Formula  Space group  Theory  Remark  Result
AgNa2LaI6  #146  SevenNet-l3i5+D3(BJ) (machine-learned potential)  -  unit cell volume (hexagonal axes, Z = 3) 1119 Å³
LaYGa2Ge2  #164  DFT-PBEsol  doubtful: the cell's symmetry or starting geometry may have kept it from a lower structure  unit cell volume 127.3 Å³; number of formula units Z 1; volume per atom 21.21 Å³
CuSn4  #68  DFT (r2SCAN)  -  unit cell volume (Z = 4) 479.3 Å³; volume per atom 23.97 Å³
PbSiO4  #82  SevenNet-0 (machine-learned potential)  -  unit cell volume (Z = 2) 237.3 Å³